Within GFN1-xTB (tight binding), Mo3ReS6Se2 in P3m1 (remark: doubtful: it relaxed to a cell whose proportions differ from the given one's by over 8%) is found to have a cell volume V of 218.2 Å³ and a number of atoms in the cell of 12.

Br6 Ce1 In1 Rb2 in P2<sub>1</sub>/c, #14 was studied in r2SCAN+U, where its cell volume V (20 atoms) equals 791.8 Å³.

Ga2 Ge1 Mg1 N4 in Pmn2<sub>1</sub>, #31 was studied in r2SCAN meta-GGA, where its cell volume V equals 184.6 Å³ and its number of formula units Z equals 2.

Ba2 Nb1 O6 Sn1 in P4/mmm, #123 was studied in GGA-PBEsol, where its cell volume V (10 atoms) equals 141.9 Å³.

Within vdW-DF3-opt2, Al1 Ir6 Ti5 in Immm, #71 is found to have a cell volume V of 350.6 Å³ and a number of formula units Z of 2.

LuMg2In in P4/mmm was studied in r2SCAN meta-GGA, where its cell volume V equals 92.88 Å³ and its number of formula units Z equals 1.

AgCd2GaO4 in P2/m was studied in GGA-PBE, where its cell volume V equals 103.6 Å³ and its number of atoms in the cell equals 8.

As3 Mn2 P5 in P1, #1 was studied in r2SCAN meta-GGA, where its cell volume V equals 157.6 Å³, its number of formula units Z equals 1 and its volume per atom equals 15.76 Å³.

Within r2SCAN meta-GGA, Mo1 Nb3 W2 in Cmmm, #65 is found to have a cell volume V (24 atoms) of 402.2 Å³.

In1 Ir1 Li2 in I4/mmm, #139 was studied in SG4, where its cell volume V (8 atoms) equals 118.7 Å³.

Within r2SCAN+rVV10, Mo1 V5 in C2/m, #12 is found to have a cell volume V of 162.3 Å³, a number of atoms in the cell of 12 and a volume per atom of 13.52 Å³.

Ag in Fm-3m, #225 was studied in CHGNet 0.3.0 (machine-learned potential), where its cell volume V (4 atoms) equals 71.94 Å³.

Within r2SCAN meta-GGA, Ga4 Ni1 Rh2 Y1 in R-3m, #166 is found to have a cell volume V (hexagonal axes, 24 atoms) of 383.0 Å³.

Within PET-OMAD-S (machine-learned potential), Sr2HgGe in Fm-3m is found to have a cell volume V of 458.1 Å³ and a number of formula units Z of 4.

Au1 Cr2 Ni1 in P4/mmm, #123 was studied in GGA-PBEsol, where its cell volume V equals 51.19 Å³, its number of formula units Z equals 1 and its volume per atom equals 12.80 Å³.

Ti3BN in Pmn21 was studied in r2SCAN meta-GGA, where its cell volume V (Z = 4) equals 232.4 Å³ and its volume per atom equals 11.62 Å³.

Within DFT-LDA, wolframite-type ScNbO<sub>4</sub> is found to have a cell volume V (Z = 2) of 133.0 Å³.

Within r2SCAN meta-GGA, NbMo in C2/m is found to have a cell volume V (Z = 6) of 200.5 Å³.

Ac1 Ge1 O6 Pt1 in P312, #149 was studied in r2SCAN meta-GGA, where its cell volume V equals 123.4 Å³, its number of atoms in the cell equals 9 and its volume per atom equals 13.71 Å³.

Within r2SCAN meta-GGA, Cr1 Mo5 W4 in P4/mmm, #123 is found to have a cell volume V (Z = 1) of 153.6 Å³.

GeZrO4 in Pc was studied in MACE-MPA-0 (machine-learned potential), where its cell volume V equals 132.5 Å³ and its number of atoms in the cell equals 12.

O1 Sc2 Si2 Sr2 in I4/mmm, #139 was studied in r2SCAN-L, where its cell volume V equals 311.2 Å³ and its number of formula units Z equals 2.

Be3 Hg1 O4 in P2<sub>1</sub>, #4 was studied in r2SCAN+rVV10, where its cell volume V (64 atoms) equals 595.2 Å³ and its volume per atom equals 9.300 Å³.

ordered Ga<sub>0.625</sub>In<sub>0.375</sub>As in P3m1, #156 was studied in GGA-PBEsol, where its cell volume V (16 atoms) equals 395.4 Å³.

Within GGA-PBE, As3 Ga2 Tl1 in I-4m2, #119 is found to have a cell volume V (Z = 2) of 315.8 Å³.

Within r2SCAN meta-GGA, Al3 Mg1 N5 Sn1 in I-4, #82 is found to have a cell volume V (Z = 8) of 935.2 Å³.

YIrPtSi2 in P4/nmm was studied in r2SCAN meta-GGA, where its cell volume V equals 167.7 Å³, its number of atoms in the cell equals 10 and its volume per atom equals 16.77 Å³.

Ag1 Ga1 in Pm-3m, #221 was studied in r2SCAN meta-GGA, where its cell volume V (Z = 1) equals 34.68 Å³.

ordered In<sub>0.5</sub>Al<sub>0.5</sub>P<sub>0.5</sub>Sb<sub>0.5</sub> in R3m, #160 was studied in PET-OMat-S (machine-learned potential), where its cell volume V (hexagonal axes, 12 atoms) equals 272.7 Å³.

O1 Sn1 Sr1 in P4/nmm, #129 was studied in r2SCAN meta-GGA, where its cell volume V (Z = 2) equals 164.2 Å³.

Within PET-OMat-S (machine-learned potential), Ni1 Pd1 Si4 in R-3m, #166 (remark: doubtful: it relaxed to a cell whose proportions differ from the given one's by over 8%) is found to have a cell volume V (hexagonal axes) of 267.1 Å³, a number of formula units Z of 3 and a volume per atom of 14.84 Å³.

La2 Te1 in Pnma, #62 was studied in r2SCAN meta-GGA, where its cell volume V (36 atoms) equals 1296 Å³.